r²SCAN, averaged at 300 K run on Ag3SbS3 [P21/c] finished: mean hole mass = 1.39 mₑ
a calculation of effective masses (r²SCAN on HSE06's structure, without spin-orbit coupling) run on CaLi2O7Ta2 [#139] finished: mean hole mass = 3.04 mₑ, density-of-states mass of the electrons = 1.20 mₑ, electron mass in the lightest direction = 0.31 mₑ, electrons' distance to the next band at their edge = 0.14 eV, density-of-states mass of the holes = 4.55 mₑ, hole mass in the lightest direction = 2.42 mₑ
r²SCAN+D4, averaged at 300 K run on IOY [#129] finished: mean hole mass = 0.72 mₑ
r²SCAN+rVV10, averaged at 300 K run on CaMnSn [#129] finished: mean hole mass = 0.45 mₑ
r²SCAN+rVV10, averaged at 300 K run on O6TeZn3 [#146] finished: mean hole mass = 3.42 mₑ
a calculation of effective masses (r²SCAN on HSE06's structure, without spin-orbit coupling) run on Cs2H6InY [#225] finished: mean hole mass = 0.62 mₑ, density-of-states mass of the electrons = 1.49 mₑ, electron mass in the lightest direction = 0.72 mₑ, electron mass in the heaviest direction = 0.72 mₑ, electrons' distance to the next band at their edge = 0.88 eV, density-of-states mass of the holes = 1.46 mₑ
r²SCAN+U+rVV10, averaged at 300 K run on Br2Mn [#164] finished: mean hole mass = 2.40 mₑ
r²SCAN, averaged at 300 K run on Mn2N2Sr [#164] finished: mean hole mass = 0.77 mₑ
r²SCAN+rVV10, averaged at 300 K run on In2P4Sr3 [#58] finished: mean hole mass = 0.48 mₑ
r²SCAN+rVV10, averaged at 300 K run on antifluorite Cl6K2Pd finished: mean hole mass = 1.73 mₑ
r²SCAN+D4, averaged at 300 K run on GeTe4Zr [#36] finished: mean hole mass = 0.51 mₑ
r²SCAN, averaged at 300 K run on Ca5Ge5H2Br14 [P3m1] finished: mean hole mass = 0.69 mₑ
r²SCAN, averaged at 300 K run on hexagonal La2O2S finished: mean hole mass = 1.81 mₑ
r²SCAN+rVV10, averaged at 300 K run on Bi2CoHf2Ir [#122] finished: mean hole mass = 0.50 mₑ
a calculation of effective masses (r²SCAN on HSE06's structure, without spin-orbit coupling) run on double perovskite Ba2CdO6W finished: mean hole mass = 0.84 mₑ, density-of-states mass of the electrons = 3.94 mₑ, electron mass in the lightest direction = 1.87 mₑ, electron mass in the heaviest direction = 1.87 mₑ, electrons' distance to the next band at their edge = 0.92 eV, density-of-states mass of the holes = 9.14 mₑ
a calculation of effective masses (r²SCAN on HSE06+D3's structure, without spin-orbit coupling) run on BrNbO2 [#11] finished: mean hole mass = 1.95 mₑ, density-of-states mass of the electrons = 1.01 mₑ, electron mass in the lightest direction = 0.43 mₑ, electron mass in the heaviest direction = 6.03 mₑ, electrons' distance to the next band at their edge = 0.20 eV, density-of-states mass of the holes = 3.42 mₑ
r²SCAN+rVV10, averaged at 300 K run on CaZrNI3 [P21/c] finished: mean hole mass = 1.72 mₑ
a calculation of effective masses (r²SCAN on HSE06's structure, without spin-orbit coupling) run on Hg2AlPSe2 [Cc] finished: mean hole mass = 0.54 mₑ, density-of-states mass of the electrons = 0.11 mₑ, electron mass in the lightest direction = 0.10 mₑ, electron mass in the heaviest direction = 0.12 mₑ, electrons' distance to the next band at their edge = 0.96 eV, density-of-states mass of the holes = 0.77 mₑ
a calculation of effective masses (r²SCAN on HSE06+D3's structure, without spin-orbit coupling) run on LiCaSb [Pnma] finished: mean hole mass = 0.27 mₑ, density-of-states mass of the electrons = 0.76 mₑ, electron mass in the lightest direction = 0.21 mₑ, electron mass in the heaviest direction = 1.32 mₑ, electrons' distance to the next band at their edge = 0.59 eV, density-of-states mass of the holes = 0.32 mₑ
a calculation of effective masses (r²SCAN on HSE06's structure, without spin-orbit coupling) run on KO2Y [#194] finished: mean hole mass = 3.36 mₑ, density-of-states mass of the electrons = 1.71 mₑ, electron mass in the lightest direction = 0.75 mₑ, electron mass in the heaviest direction = 0.80 mₑ, electrons' distance to the next band at their edge = 0.77 eV, density-of-states mass of the holes = 10.93 mₑ
r²SCAN+rVV10, averaged at 300 K run on Cs3Sb2I9 [P-3m1] finished: mean hole mass = 0.83 mₑ
a calculation of effective masses (r²SCAN on HSE06's structure, without spin-orbit coupling) run on BeLiP [#129] finished: mean hole mass = 0.39 mₑ, density-of-states mass of the electrons = 0.43 mₑ, electron mass in the lightest direction = 0.24 mₑ, electron mass in the heaviest direction = 1.40 mₑ, electrons' distance to the next band at their edge = 1.44 eV, density-of-states mass of the holes = 2.14 mₑ
r²SCAN, averaged at 300 K run on InSn2I4Cl [I4/mcm] finished: mean hole mass = 1.13 mₑ
r²SCAN, averaged at 300 K run on SrGa2P2 [P63/mmc] finished: mean hole mass = 0.18 mₑ
r²SCAN+rVV10, averaged at 300 K run on Bi3Ni2PtSc3 [#119] finished: mean hole mass = 0.36 mₑ
r²SCAN+rVV10, averaged at 300 K run on Cs2AgSbCl6 double perovskite [Fm-3m] finished: mean hole mass = 0.42 mₑ
r²SCAN+rVV10, averaged at 300 K run on Br3Mn [#144] finished: mean hole mass = 1.37 mₑ
r²SCAN, averaged at 300 K run on barium monoferrite (BaFe2S4) [I4/m] finished: mean hole mass = 1.80 mₑ
r²SCAN+rVV10, averaged at 300 K run on BeCN2 [#7] finished: mean hole mass = 0.83 mₑ
r²SCAN, averaged at 300 K run on F4K3Tl [#160] finished: mean hole mass = 0.66 mₑ
r²SCAN, averaged at 300 K run on AgKTe2 [#127] finished: mean hole mass = 0.93 mₑ
r²SCAN+rVV10, averaged at 300 K run on BaCuP3Si2 [#11] finished: mean hole mass = 0.60 mₑ